First-principles data

compound & symmetry & system & observed & method & remark & result \\
\hline
La2CoPdO6 & P21/c & - & - & r2SCAN+U & - & E_hull 0.0 meV per atom; D_calc 7.19 g/cm^3 \\
BiMnSe2Br & Pnma & at 300 K & - & r2SCAN+rVV10 & - & median group velocity of heat-carrying phonons along the direction of highest thermal conductivity 1.2 km s⁻¹; median relaxation time of heat-carrying phonons along the highest-κ direction 7.3 ps \\
Ba2MgPt3Sb4 & P-4m2 & - & - & r2SCAN+rVV10 & - & ħω_p 3.60 eV; √⟨v_F²⟩ 6.43 ×10⁵ m/s; bulk resistivity × electron mean free path 26.0 ×10⁻¹⁶ Ω m²; minimum plasma frequency 2.19 eV; largest intraband plasma frequency 4.12 eV; resistivity × MFP along the best axis 20.4 ×10⁻¹⁶ Ω m² \\
La2Co2Sn & C2/c & - & - & r²SCAN & - & 5d-projected local density of states at the Fermi level per eV per lanthanum atom 0.52; 4f-projected local density of states at the Fermi level per eV per lanthanum atom 0.067; 3d-projected local density of states at the Fermi level per eV per cobalt atom 0.72; 5s-projected local density of states at the Fermi level per eV per tin atom 0.024; 5p-projected local density of states at the Fermi level per eV per tin atom 0.24 \\
orthorhombic HfSi(001)/hexagonal SrTa4O11(11-22) junction & - & - & - & r2SCAN+rVV10 & - & shortest interatomic distance across the interface 1.99 Å; interface dipole potential -0.18 eV \\
Ba2Au3Bi & Fmmm & - & - & r²SCAN & - & unscreened Drude ħω_p 2.69 eV; lowest of the three principal unscreened plasma energies 0.90 eV; position of the lowest plasmon resonance 9.84 eV; LSPR quality factor −ε′/ε″ (λ = 633 nm) 0.08; solar absorptance of an opaque sample 54 %; daylight transmission at 10 nm thickness 43 % \\
YNi2P2(101) surface & I4/mmm & top layer P, then Ni & - & r²SCAN & - & surface energy σ 1.45 J m-2 \\
Lu3Cu6ScIn2O12 & C2/m & - & - & r2SCAN+U & - & D_calc 6.79 g/cm^3; formation energy ΔE_cp relative to the most competing phases 35 meV per atom \\
RbCr5Se8 & C2/m & - & - & HSE06 & - & high-frequency dielectric constant 9.83; refractive index 3.14; n_max − n_min 0.433; optical reflectivity at photon energies below E_g 0.267; electronic polarizability 55.0 Å³ per formula unit \\
SrPd2Ga5 & Immm & - & - & r²SCAN & - & ρ (I ∥ a) at 300 K 20 μΩ cm; resistivity ρ_b at T = 300 K 32 μΩ cm; ρ (I ∥ c) at 300 K 22 μΩ cm \\
SrMg2O3 & P-3m1 & - & - & r²SCAN & - & D_calc 4.38 g/cm^3; formation energy ΔE_cp relative to the most competing phases 205 meV per atom; E_coh 5.06 eV per atom \\
CuIn5S4Se4 & P-42m & - & CuIn5S4Se4 (phase not stated): band gap = 1.3 eV (film, spray pyrolysis) & M06 & - & calculated band gap 1.88 eV \\
Ti4Ru3Pd & Pmmm & - & - & r²SCAN & - & mean atomic volume 14.7 Å3/atom \\
La2Mg4NiAu & Amm2 & - & - & r²SCAN & - & maximum ρλ over the transport axes 31.1 ×10⁻¹⁶ Ω m² \\
ScInN & R-3m & - & - & WC & - & DOS within ~0.2 eV of E_F 0.300 states/eV per atom \\
MoRu5 & P-62m & - & - & r²SCAN & - & lowest optical-branch frequency at the BZ center (negative for an imaginary mode) 162.7 1/cm \\
BaY2Si3O10 & P21/m & - & - & r²SCAN & - & 1D u_rms(Ba) at 0 K 0.039 Å; 1D u_rms(Y) at 0 K 0.036 Å; 1D u_rms(Si) at 0 K 0.041 Å; 1D u_rms(O) at 0 K 0.059 Å \\
Ta4NiGe & P4/mcc & - & - & r²SCAN & - & imaginary part of the interband dielectric function at 0.5 eV 61; imaginary part of the interband dielectric function at 0.75 eV 39; imaginary part of the interband dielectric function at 1 eV 38; imaginary part of the interband dielectric function at 1.25 eV 29; imaginary part of the interband dielectric function at 1.5 eV 32; imaginary part of the interband dielectric function at 2 eV 24 \\
Ga4S4TeSe & Imm2 & - & - & PET-OMAD-S (machine-learned potential) & - & Hill-averaged shear modulus G_H 21.11 GPa; polycrystalline Young's modulus (Hill) 50.25 GPa; Poisson's ratio from the Hill-averaged bulk and shear moduli 0.190; polycrystalline longitudinal sound velocity 3.666 km s⁻¹; aggregate shear-wave velocity V_S 2.267 km s⁻¹; Debye temperature Θ_D from the average sound velocity 255.2 K \\
Zr5MoZn4 & P4/mmm & - & - & r²SCAN & - & ratio of absorption cross-section to particle volume for a small sphere suspended in water at wavelengths of 400 to 700 nm 12 μm²/μm³; ratio of absorption cross-section to particle volume for a small sphere suspended in water at wavelengths of 700 to 1350 nm 5.2 μm²/μm³ \\
Cu2InAlSe4 & I-4 & - & - & r²SCAN & - & average Bader volume of Cu 15.5 Å3; average Bader volume of In 20.7 Å3; average Bader volume of Al 6.6 Å3; average Bader volume of Se 31.5 Å3 \\
LiRuAs & P4/nmm & - & - & r²SCAN & - & CIELAB lightness 76; a* value -5; colour coordinate b* 1; chroma C* 5 \\
K2Na(NH2)3 & P42/m & p-type transport & - & r2SCAN with spin–orbit coupling & The holes are so heavy that they may hop rather than move in bands, which the calculation assumes & peak τ-scaled power factor σS²/τ at 300 K 3.1 ×10¹⁰ W/(m K² s); peak τ-scaled power factor σS²/τ at 600 K 4.0 ×10¹⁰ W/(m K² s); peak τ-scaled power factor σS²/τ at 900 K 4.2 ×10¹⁰ W/(m K² s) \\
HgZnS2 & Pmn21 & - & - & r²SCAN & - & elastic constant C11 94.6 GPa; elastic constant C12 56.9 GPa; elastic constant C13 41.8 GPa; elastic constant C22 107 GPa; elastic constant C23 44.4 GPa; elastic constant C33 113 GPa \\